DFT results

According to HSE06, a Zr self-interstitial in ZrSi2O6 [C2/c] has a transition level above valence band (+1/0) of 5.60 eV, a transition level below conduction band (+1/0) of 1.18 eV, a transition level above valence band (0/-1) of 5.95 eV, a transition level below conduction band (0/-1) of 0.84 eV, a transition level above valence band (-1/-2) of 6.38 eV and a transition level below conduction band (-1/-2) of 0.41 eV.

At the rMS-RPBEl level, YZnSbO [R-3m] shows a density of states within about 0.2 eV of the Fermi level of 0.069 states/eV per atom.

According to r2SCAN+rVV10, BaICl (barium chloroiodide) [Pnma] has an energy above hull of 0.0 meV/atom, a cohesive energy of 4.28 eV/atom, a density of 4.84 g/cm³ and a formation energy with spin-orbit coupling of -2.608 eV/atom. In experiments on BaICl (Pnma), the density is 4.6 g/cm³ (Eu-doped).

According to PET-MAD-S 1.6 (machine-learned potential), SrCaCuP2 [Cmc21] has a lowest optical phonon at the zone centre (negative if imaginary) of 71.10 cm⁻¹.

At the r2SCAN level, Pt5AgP [P4/mmm] shows a unscreened plasma energy of free electrons of 5.49 eV, a least unscreened plasma energy over polarisations of 5.36 eV, a plasmonic quality −ε1/ε2 at 633 nm of 0.45, a sunlight absorbed by an opaque piece of 34 %, a daylight through a 10 nm film of 21 % and a mean interband ε2 from 800 to 2500 nm of 39.

At the PBE0-1/3 level, CsRbSb2STe3 [P1] (remark: doubtful: it includes the strain energy of another functional's geometry) shows an energy of mixing from Rb2Sb2STe3 and Cs2Sb2STe3 in the P1 structure of -3.656 meV/atom.

At the r2SCAN level, MoNi9Si2 [P4/mmm] shows an electrons per atom (filled shells, Mo 4d) of 5.4, a band centre from the Fermi level (filled shells, Mo 4d) of -3.90 eV, an electrons per atom (filled shells, Ni 3d) of 8.8, a band centre from the Fermi level (filled shells, Ni 3d) of -2.51 eV, an electrons per atom (filled shells, Si 3p) of 3.1 and a band centre from the Fermi level (filled shells, Si 3p) of -5.28 eV.

According to r2SCAN, Ba3Bi2O6 [I4/mmm] has a mean Bader charge (Ba) of 1.56 e, a mean Bader charge (Bi) of 1.74 e and a mean Bader charge (O) of -1.36 e.

According to r2SCAN+SOC, GeSb2Te4 (GST124) [Pbam] (remark: The undoped crystal's own electrons and holes change the coefficient by 10 μV/K or more up to 10¹⁸ per cm³ at 300 K, up to 10²⁰ at 600 K and up to 10²⁰ at 900 K, and the second set's often at heavier doping and lower temperature too. Those values, of which some even have their sign reversed, hang on the gap, and on giving electrons and holes the same relaxation time. r2SCAN usually makes a gap too narrow. HSE06 gives these bands a gap of 0.38 eV) has a undoped conductivity over relaxation time (300 K) of 0.10 ×10¹⁸ per Ω m s, a undoped conductivity over relaxation time (600 K) of 1.6 ×10¹⁸ per Ω m s and a undoped conductivity over relaxation time (900 K) of 4.8 ×10¹⁸ per Ω m s.

At the r2SCAN+SOC level, SrZnO2 (strontium zinc oxide) [Pna21] shows a valence spin splitting of 4 meV and a conduction spin splitting of 0.00 meV.

According to HSE06+D3, BCl3 (boron trichloride) [P63/m] has an energy of formation of -1.11 eV per atom.

At the r2SCAN level, BaCu5Ga2 [Immm] shows an interband ε2 (3 eV) of 7.2 and an interband ε2 (5 eV) of 6.8.

According to r2SCAN, La2Ni4PdGe3 [P-4m2] has a permittivity at 633 nm (ε1) of -4.3 and a permittivity at 633 nm (ε2) of 17.

According to SevenNet-0 (machine-learned potential), HfSiC2 [Pmc21] (remark: doubtful: the cell is unstable against strain in DFT) has a bulk modulus of 176 GPa.

According to r2SCAN, MgZnAl2 [I-4m2] has a field gradient Vzz (Mg) of -0.08 ×10²¹ V/m², a field gradient's asymmetry (Mg) of 0.00, a quadrupole coupling size (Mg) of 0.403 MHz, a highest NQR line (Mg) of 0.121 MHz, a field gradient Vzz (Zn) of 0.44 ×10²¹ V/m² and a field gradient's asymmetry (Zn) of 0.00.

According to r2SCAN+rVV10, Fr2LiTaSe4 [Fddd] has an energy above hull of 0.0 meV/atom, a density of 5.56 g/cm³ and a formation energy with spin-orbit coupling of -1.307 eV/atom.

At the r2SCAN, for the best-conducting or the mean polarisation level, Li2Sr2Ge3 [Cmcm] (remark: above a zero of ε1 at 1.23 eV that is too damped to count) shows an energy of the lowest plasmon for the best-conducting or the mean polarisation of 12.93 eV.

At the HSE06+SOC level, electron transport in SnN2S2 [C2/m] shows a highest power factor over relaxation time (300 K) of 21 ×10¹⁰ W/(m K² s), a highest power factor over relaxation time (600 K) of 41 ×10¹⁰ W/(m K² s) and a highest power factor over relaxation time (900 K) of 58 ×10¹⁰ W/(m K² s).

According to r2SCAN+U, inverse spinel nickel manganite [Imma] has an effective density of valence states at 300 K of 1.2e+20 per cm³, a distance to the next valence band of its spin of 0.15 eV and a distance to the valence top of the other spin of 0.17 eV.

According to r2SCAN, La3CoSi3 [C2/m] has an elastic constant (C46) of 6.0 GPa.

At the r2SCAN level, Li2VPN4 [I-4] shows an electron density of states mass of 1.3 m_e, an effective density of conduction states at 300 K of 3.6e+19 per cm³, a distance to the next conduction band of 0.86 eV, a hole mass of 2.2 m_e, a hole density of states mass of 5.5 m_e and an effective density of valence states at 300 K of 3.2e+20 per cm³.

At the DD-r2SCANH level, In4AlGaN6 [Pm] (+2% uniaxial strain along [100]) shows a computed smallest direct gap of 1.348 eV.

According to r2SCAN with HSE06 band edges, Ni on Sn's site in rutile SnO2 [P42/mnm] has a transition level below conduction band (+2/0) of 2.62 eV, a transition level above valence band (0/-1) of 1.98 eV, a transition level below conduction band (0/-1) of 0.86 eV, a transition level above valence band (-1/-2) of 2.47 eV and a transition level below conduction band (-1/-2) of 0.37 eV.

At the r2SCAN shifted to the HSE06 gap level, Er3NiGaS7 [P63] (remark: 4f levels left out) shows an onset of direct absorption at 1 per μm of 2.96 eV, a computed onset above band gap of 0.12 eV, an onset of direct absorption at 10 per μm of 3.06 eV, a direct absorption at 589 nm of 0.00 per μm and an efficiency of an ideal solar cell 0.5 μm thick by direct absorption of 4.8 %.

According to r2SCAN+rVV10, TiNBr (titanium nitride bromide) [R-3m] (+0.75% biaxial strain in the (0001) plane) has a hole mass (harmonic mean over directions) of 1.220 m_e.

At the r2SCAN+rVV10 level, Rb2CeBiSe4 [P2/m] shows an electron density of states mass of 0.60 m_e, an effective density of conduction states at 300 K of 1.2e+19 per cm³, a distance to the next conduction band of its spin of 0.02 eV, a hole density of states mass of 17 m_e, an effective density of valence states at 300 K of 1.7e+21 per cm³ and a distance to the next valence band of its spin of 1.45 eV.

At the r2SCAN+rVV10 level, Ta3Te2Se4 [P-6m2] shows a states at Fermi level with spin-orbit coupling of 0.66 per eV per atom.

At the r2SCAN level, Nb4InB2P [P-6m2] (remark: metallic, and in good metals electrons carry most of the heat) shows a bulk over shear modulus of 1.62, a longitudinal sound speed of 6.60 km/s, a transverse sound speed of 3.84 km/s, a mean sound speed of 4.26 km/s, a Debye temperature of 510 K and a minimum lattice thermal conductivity of 1.3 W/(m K).

At the r2SCAN level, Dy4Rh7Ge6 [Im-3m] shows a shear modulus of 84.6 GPa, a Young's modulus of 213 GPa, a Poisson ratio of 0.26, a density of 10.3 g/cm³, a hydrostatic bulk modulus of 147 GPa and a universal anisotropy index of 0.09.

At the r2SCAN level, La2Mg3In4 [Cmce] shows a reflectance (450 nm) of 58 %, a reflectance (550 nm) of 62 %, a reflectance (633 nm) of 64 % and a reflectance (650 nm) of 64 %.

According to r2SCAN, La4Ni2Hg3 [P2/m] has a resistivity times mean free path along worst axis of 24.8 ×10⁻¹⁶ Ω m².

At the r2SCAN level, Y5Ru4Sn [P4/mmm] shows a states at the Fermi level per eV per atom of its element (Y 4d) of 0.36, a states at the Fermi level per eV per atom of its element (Ru 4d) of 0.41, a states at the Fermi level per eV per atom of its element (Sn 5s) of 0.038 and a states at the Fermi level per eV per atom of its element (Sn 5p) of 0.31.